Computed values

BaSrPtZn [R3m], temperature: 300 / self-consistent phonons (a learned potential corrected by r2SCAN+rVV10, on DFT's structure as the potential relaxed it when warm) / lowest static frequency in the superlattice at 300 K by SCPH in a potential corrected to r2SCAN: 11 cm⁻¹ / static frequency of the softest mode that doubles the cell at 300 K by SCPH in a potential corrected to r2SCAN: 11 cm⁻¹ / static frequency of the lowest optical mode at Γ at 300 K by SCPH in a potential corrected to r2SCAN: 57 cm⁻¹ / anharmonicity σ, with zero-point motion, at 300 K by SCPH in a potential corrected to r2SCAN: 0.26 / vibrational free energy at 300 K by SCPH in a potential corrected to r2SCAN: -66.3 meV per atom / vibrational entropy at 300 K by SCPH in a potential corrected to r2SCAN: 187.2 J/(mol K)
Ba10Sb4O3 [I4/mmm], temperature: 300 / self-consistent phonons (a learned potential corrected by r2SCAN, on DFT's structure as the potential relaxed it when warm) / lowest static frequency in the superlattice at 300 K by SCPH in a potential corrected to r2SCAN: 14 cm⁻¹ / static frequency of the softest mode that doubles the cell at 300 K by SCPH in a potential corrected to r2SCAN: 14 cm⁻¹ / static frequency of the lowest optical mode at Γ at 300 K by SCPH in a potential corrected to r2SCAN: 26 cm⁻¹ / anharmonicity σ, with zero-point motion, at 300 K by SCPH in a potential corrected to r2SCAN: 0.29 / vibrational free energy at 300 K by SCPH in a potential corrected to r2SCAN: -66.3 meV per atom / vibrational entropy at 300 K by SCPH in a potential corrected to r2SCAN: 792 J/(mol K)